Task: estimate the r2SCAN+rVV10 result for NaNiRuF$_{6}$ (space group #149).
Answer: volume 11 Å³ per atom

Task: estimate the r2SCAN+D4 result for GaAlN$_{2}$ (space group #160).
Answer: mean electron effective mass 0.24 electron masses

Task: estimate the SCAN result for GeSi$_{3}$ (space group #156) (-1.5% strain along the [0001] axis, no transverse cell relaxation).
Answer: mean electron effective mass 0.28 electron masses

Task: estimate the SevenNet-l3i5 (machine-learned potential) result for InGaSbP (space group #160).
Answer: shear modulus (Hill average) 24.92 GPa, Young's modulus (Hill average) 62.95 GPa, elastic constant C11 77.77 GPa, elastic constant C12 25.84 GPa, elastic constant C13 24.69 GPa and elastic constant C33 93.04 GPa